Simulation summary

SrAgAs in P63/mmc, element: Ag; PET-OMAD, harmonic (on a structure that the potential relaxed and DFT didn't); ratio of the lowest phonon gap's upper edge to its lower (1 if there is no gap) by a learned potential: 1.08; zero-point energy by a learned potential: 21.1 meV per atom; vibrational entropy at 298 K by a learned potential: 128.1 J/(mol K); harmonic heat capacity at 298 K by a learned potential: 72.6 J/(mol K); mean frequency of Ag's vibrations by a learned potential: 100 cm⁻¹; root-mean-square displacement of Ag along one axis at 298 K by a learned potential: 0.113 Å